First-principles data

r2SCAN with HSE06 band edges run on Ca5ZnO6 (space group C2/m), interstitial H, in the growth that favours it most finished: formation energy (charge +1, Fermi level at VBM) = -1.76 eV, formation energy (charge 0, Fermi level at VBM) = 2.45 eV, formation energy (charge -1, Fermi level at VBM) = 5.71 eV
r2SCAN+rVV10 run on Ba2Bi4Sb (space group I4/mmm) finished: volume = 36.4 Å3/atom
DFT (r2SCAN) run on NbBeSi (space group Pnma) finished: ε″ (interband, 3 eV) = 15, ε″ (interband, 5 eV) = 13
hybrid DFT (HSE06) run on Ge2SiS4 (space group P2_1/c), nitrogen substitutional on sulfur (NS), Wyckoff 4e, x = 0.19, y = 0.62, z = 0.71 finished: (+1/0) level relative to the valence band maximum = 0.66 eV, (+1/0) level's depth below the conduction band minimum = 2.39 eV, (0/-1) level relative to the valence band maximum = 0.76 eV, (0/-1) level's depth below the conduction band minimum = 2.28 eV
hybrid DFT (HSE06) run on β-Ga2O3 (space group C2/m), carbon substitutional on oxygen adjacent to a silicon substitutional on gallium (CO–SiGa) finished: metastable (+4/+3) level relative to the valence band maximum = 1.96 eV, metastable (+4/+3) level's depth below the conduction band minimum = 2.22 eV, metastable (+3/+2) level relative to the valence band maximum = 2.22 eV, metastable (+3/+2) level's depth below the conduction band minimum = 1.96 eV, metastable (+2/+1) level relative to the valence band maximum = 1.55 eV, metastable (+2/+1) level's depth below the conduction band minimum = 2.63 eV
PET-OMat-S (machine-learned potential) run on TaAgAl (space group Imma) finished: formation enthalpy = 0.02 eV atom⁻¹
r2SCAN+rVV10 run on Cr2Sn3O8(P2O7)2 (space group P-1) finished: mass per unit volume = 3.74 g/cm^3, energy relative to competing phases = 15 meV/atom, cohesive energy of the solid = 5.14 eV atom⁻¹
MACE-MPA-0 (machine-learned potential) run on LaFeSi3 (space group I4mm), uniaxial [110] strain of -4.5% finished: volume = 16.7 Å3/atom
DFT (r2SCAN) run on ZrAu4Ga2 (space group R-3m) finished: calculated energy band gap = 0.00 eV
hybrid DFT (HSE06) run on MgIn2SnAs4 (space group I-42m), hydrogen in an interstitial position (H_i) finished: (+1/0) level relative to the valence band maximum = 0.92 eV, (+1/0) level's depth below the conduction band minimum = 0.00 eV
hybrid DFT (HSE06) run on LaAlB2O6 (space group R-3) (remark: doubtful: it includes the strain energy of another functional's geometry) finished: formation enthalpy = -3.07 eV atom⁻¹
DFT (r2SCAN) run on LaY5NiCuGe4 (space group P2/c) finished: mass per unit volume = 5.99 g/cm^3, energy relative to competing phases = 112 meV/atom, cohesive energy of the solid = 4.79 eV atom⁻¹, DOS(EF) = 0.68 per eV per atom
the study of doping limits (r2SCAN, against HSE06's band edges) run on orthorhombic perovskite ScAlO3 finished: n-type pinning energy below the CBM = 1.12 eV, p-type pinning energy relative to the VBM = 0.74 eV, min(n-type doping limit below CBM, p-type doping limit above VBM) = 0.74 eV
hybrid DFT (HSE06) run on C8H6ClNO (space group P21/c) finished: calculated minimum direct energy gap = 4.19 eV, bandgap calculated with spin–orbit coupling (SOC) = 4.19 eV
DFT (r2SCAN) run on quaternary Heusler TaFeCoAl finished: formation enthalpy = -0.38 eV atom⁻¹
HSE06 + SOC run on glaserite-type K3YV2O8, positive charge carriers (holes) finished: Seebeck coefficient α for a doping density of 1e+18/cm³ at 300 K = 761 μV/K, Seebeck coefficient α for a doping density of 1e+19/cm³ at 300 K = 562 μV/K, Seebeck coefficient α for a doping density of 1e+20/cm³ at 300 K = 365 μV/K, Seebeck coefficient α for a doping density of 1e+21/cm³ at 300 K = 171 μV/K
DFT (r2SCAN) run on rock-salt HfC finished: mass per unit volume = 12.66 g/cm^3, energy relative to competing phases = -79 meV/atom, cohesive energy of the solid = 8.07 eV atom⁻¹, DOS(EF) = 0.12 per eV per atom [experimental value: density = 12.65 g/cm³ (ceramic), cohesive energy = 1510 kJ/mol (B1)]
r2SCAN+rVV10 run on Sn2TaSe6 (space group C2/m) finished: average Sn Bader charge = 1.30 e, average Ta Bader charge = 1.90 e, average Se Bader charge = -0.75 e
DFT (r2SCAN) run on CsK2Sc(PO4)2 (space group P-3m1) finished: optical dielectric constant = 2.85, frequency of the lowest Γ-point optical mode = 51 1/cm, wavenumber of the highest vibrational mode at the Brillouin zone center with TO–LO splitting = 1171 1/cm
DFT (r2SCAN) run on CaLaSi4 (space group I-4m2) finished: shear modulus G = 46.7 GPa, modulus of elasticity in tension = 116 GPa, Poisson's ratio = 0.24, mass per unit volume = 3.77 g/cm^3, bulk modulus = 71.4 GPa, universal anisotropy index (5G_V/GR + KV/KR − 6) = 0.28
r2SCAN+rVV10 run on K(110) on a C-ended Ti3AlC(111) (antiperovskite structure) substrate finished: separation work = 1.32 J/m2, work of adhesion (capped at twice the metal surface energy) = 0.26 J/m2, wetting angle θ = 0 deg, vertical distance across the interface = 2.09 angstrom
r2SCAN+rVV10 run on amorphous Sb49Ge14Se20Te17 (remark: a learned potential made the glass) finished: mass density ρm = 5.713 g/cm^3, modulus of elasticity in tension = 26.988 GPa, mean coordination number (MCN) = 2.930, average bond length = 2.763 angstrom, energy of formation = 0.008 eV atom⁻¹
DFT (r2SCAN) run on BaSrPt4Sn2 (space group P-6m2) finished: avg. Bader vol. (Ba) = 27.9 Å³, avg. Bader vol. (Sr) = 19.7 Å³, avg. Bader vol. (Pt) = 26.5 Å³, avg. Bader vol. (Sn) = 22.8 Å³
r2SCAN with HSE06 band edges run on Bi3In5S12 (space group C2/m), hydrogen in an interstitial position (H_i), growth conditions giving the lowest defect formation energy (remark: further charges may be stable) finished: formation energy (charge +1, Fermi level at VBM) = -0.71 eV, formation energy (charge -1, Fermi level at VBM) = 3.55 eV